Simulation summary

| compound | space group | theory | heat capacity at constant volume (50 K) [J/(mol K)] | heat capacity at constant volume (100 K) [J/(mol K)] | heat capacity at constant volume (200 K) [J/(mol K)] | heat capacity at constant volume (298 K) [J/(mol K)] | heat capacity at constant volume (600 K) [J/(mol K)] | heat capacity at constant volume (1000 K) [J/(mol K)] |
|---|---|---|---|---|---|---|---|---|
| Fe2O(PO4) | C2/c | r2SCAN+U | 18.4 | 57.6 | 110.4 | 140.0 | 176.8 | 190.4 |
| K4MgBr6 | R-3c | r2SCAN+rVV10 | 143 | 222 | 258 | 267 | 273 | 274 |
| NaSnN | P6_3mc | r2SCAN+rVV10 | 14.1 | 34.8 | 55.2 | 64.2 | 71.7 | 73.8 |
| BaSrMnS3 | Pnma | r2SCAN+rVV10 | 45.0 | 94.2 | 130.2 | 140.4 | 147.0 | 148.8 |